HfZr3O8 [I-42m], -0.75% biaxial strain in the (100) plane by PBEsol → computed band-gap energy 4.05 eV
Ra2CeAg5S6 [C2/m] by HSE06 → computed band-gap energy 2.37 eV
KTl2Co2F7 [C2] by HSE06 → computed band-gap energy 4.24 eV
RbC [Immm] by DD-r2SCANH → computed band-gap energy 6.25 eV
PdF2-type nickel(II) fluoride by HSE06 → computed band-gap energy 5.81 eV [expt.: NiF2 (P42/mnm): band gap 9.0 eV]
Ga4N3P [Pm] by PBEsol → computed band-gap energy 0.00 eV
MnMoTeO6 [P2_12_12] by HSE06 → computed band-gap energy 3.25 eV
MgSn3O4 [P4mm] by AM05 → computed band-gap energy 1.01 eV
Na3Li3Cr2F12 [Ia-3d] by HSE06 → computed band-gap energy 6.02 eV
KCa3(CO3)4 [R32] by HSE06 → computed band-gap energy 0.00 eV
UFe4P12 [Im-3] by HSE06 → computed band-gap energy 1.08 eV [expt.: band gap 0.05 eV (filled skutterudite, single crystal, transport gap from exp(Eg/2kT) fit, resistivity vs temperature)]
UPd5Al2 [I4/mmm] by r2SCAN → computed band-gap energy 0.00 eV